La3 O1 Zr1(110) (Pm-3m, No. 221); r2SCAN+rVV10 (remark: perhaps lowered by a distortion); specific surface energy: 1.21 J m-2
Ag1 O6 Ta1 W1 (R3, No. 146); r2SCAN; maximum longitudinal piezoelectric coefficient e33*: 9.42 C m⁻²; hydrostatic charge coefficient dh (absolute value): 14.1 pC/N; highest longitudinal piezoelectric coefficient g: 90.6 mV m/N; largest electromechanical coupling k_t²: 51.6 %; maximum thickness-shear electromechanical coupling coefficient k²: 90.6 %
Mg1 Zr2 (Cmcm, No. 63); r2SCAN; calculated band gap: 0.00 eV
Al5 P3 Se3 (Pmm2, No. 25); PBEsol; heat of formation: -0.68 eV/atom
N2 Te1 Zr2 (P-3m1, No. 164); r2SCAN; density of states at the Fermi level with spin-orbit coupling: 0.10 per eV per atom
As2 Ca2 Mn1 O2 Zn2 (I4/mmm, No. 139); PBEsol; phonon-limited current spin polarization P, maximized over direction: 0.00 %; magnitude of the mean phonon-limited current spin polarization: 0.00 %; phonon-limited resistivity along the most conductive direction at 300 K: 113.38 micro-ohm cm
Er2Sn2O7 (Fd-3m); r2SCAN; avg. Bader charge (Er): 2.25 e; avg. Bader charge (Sn): 2.58 e; avg. Bader charge (O): -1.38 e
Ga1 S6 Y3 (Cmc21, No. 36); r2SCAN; electron effective mass me* along the a direction: 0.62 m_e; electron effective mass along b: 1.1 m_e; me* along c: 1.1 m_e
Al1 Ir5 Ta4 (Pmmm, No. 47); r2SCAN; stiffness matrix element C11: 474 GPa; stiffness matrix element C12: 195 GPa; stiffness matrix element C13: 176 GPa; stiffness matrix element C22: 465 GPa; stiffness matrix element C23: 225 GPa; stiffness matrix element C33: 437 GPa
Zn0.625Cd0.375S0.375Te0.625/ZnS0.25Se0.25Te0.5 heterostructure, pseudomorphic on InP(001); HSE06+SOC; CBO (ZnS0.25Se0.25Te0.5 − Zn0.625Cd0.375S0.375Te0.625): 0.336 eV; VBO (Zn0.625Cd0.375S0.375Te0.625 − ZnS0.25Se0.25Te0.5): 0.126 eV; calculated Eg(Zn0.625Cd0.375S0.375Te0.625): 1.524 eV; calculated Eg(ZnS0.25Se0.25Te0.5): 1.985 eV
Gd1 H2 N1 O5 (P21, No. 4); r2SCAN+rVV10; shear modulus: 33.0 GPa; Young's modulus (Y): 83.5 GPa; Poisson ratio (ν): 0.26; density ρ: 4.77 g cm⁻³; bulk modulus of elasticity: 55.7 GPa; A^U: 0.83
C1 Ge3 Pb1 (Imm2, No. 44); r2SCAN; calculated band gap: 0.00 eV